Calculated properties

Within r2SCANh, Ag16BiAl7B8Se32 (P1) is found to have a bandgap calculated with spin–orbit coupling (SOC) of 1.58 eV, a crystal density of 5.58 g/cc and an E_hull (compound itself excluded from the hull) of 48 meV/atom. Ca4InSnP2 (Amm2) was studied in r2SCAN+rVV10, where its bandgap calculated with spin–orbit coupling (SOC) equals 0.00 eV. A random substitutional alloy of CuAlTe0.5Se1.5 (I-42d) was studied in hybrid DFT (HSE06), where its bandgap calculated with spin–orbit coupling (SOC) equals 2.07 eV and its theoretical bowing constant of the band gap equals 1.05 eV. Within DFT (r2SCAN), YIr2B (P6_222) is found to have a bandgap calculated with spin–orbit coupling (SOC) of 0.00 eV. Within r2SCAN's bands with HSE06's correction to the gap (with spin-orbit coupling), ZrSnO4 (Cmmm) (temperature: 300, carriers: electrons, doping: 19) is found to have a bandgap calculated with spin–orbit coupling (SOC) of 3.97 eV. VPd6Tl (P4/mmm) was studied in DFT (r2SCAN), where its bandgap calculated with spin–orbit coupling (SOC) equals 0.00 eV. Within r2SCAN+rVV10, LaBiS (P4/nmm) is found to have a bandgap calculated with spin–orbit coupling (SOC) of 0.00 eV. Ca7Sn6 (Pnma) was studied in DFT (r2SCAN), where its bandgap calculated with spin–orbit coupling (SOC) equals 0.00 eV. CsV2I8 (P-1) was studied in r2SCAN+U+rVV10, where its bandgap calculated with spin–orbit coupling (SOC) equals 0.00 eV. Li4PdPtH4 (P4/mmm) was studied in hybrid DFT (HSE06), where its bandgap calculated with spin–orbit coupling (SOC) equals 0.00 eV. A random alloy of GaP0.893As0.107 (P63mc) was studied in hybrid DFT (HSE06), where its bandgap calculated with spin–orbit coupling (SOC) equals 2.04 eV. Gd5Sn4 (Pnma) was studied in DFT (r2SCAN), where its bandgap calculated with spin–orbit coupling (SOC) equals 0.00 eV. Within DFT (r2SCAN), Cr2CoIr (P4/mmm) is found to have a bandgap calculated with spin–orbit coupling (SOC) of 0.00 eV. Ca8Ir2Pt (Cm) was studied in DFT (r2SCAN), where its bandgap calculated with spin–orbit coupling (SOC) equals 0.00 eV. Within r2SCAN+rVV10, Cs3Sn2I9 (P-3m1) is found to have a bandgap calculated with spin–orbit coupling (SOC) of 0.00 eV. A random substitutional alloy of Ag0.312Cu2.688PS4 (Pmn2_1) was studied in hybrid DFT (HSE06), where its bandgap calculated with spin–orbit coupling (SOC) equals 2.28 eV, its theoretical direct gap E_g^dir equals 2.33 eV and its theoretical bowing constant of the band gap equals 0.20 eV. Y4GaTe3 (P2/c) was studied in hybrid DFT (HSE06), where its bandgap calculated with spin–orbit coupling (SOC) equals 0.00 eV. Ba3Bi2ScO9 (P-3m1) was studied in DFT (r2SCAN), where its bandgap calculated with spin–orbit coupling (SOC) equals 0.00 eV. Hg2GeSiAs4 (I-4) was studied in r2SCAN+rVV10, where its bandgap calculated with spin–orbit coupling (SOC) equals 0.00 eV. Within hybrid DFT (HSE06), InSnSe (P-3m1) is found to have a bandgap calculated with spin–orbit coupling (SOC) of 0.00 eV. Within r2SCAN+rVV10, W3Te2S4 (P3m1) is found to have a bandgap calculated with spin–orbit coupling (SOC) of 0.00 eV. KAuPaTe4 (P21/m) was studied in r2SCAN+rVV10, where its bandgap calculated with spin–orbit coupling (SOC) equals 0.00 eV. Within hybrid DFT (HSE06), Mg15GaTe16 (C2/m) is found to have a bandgap calculated with spin–orbit coupling (SOC) of 2.32 eV. Mo2SbSe2 (P2_1/m) was studied in hybrid DFT (HSE06), where its bandgap calculated with spin–orbit coupling (SOC) equals 0.00 eV.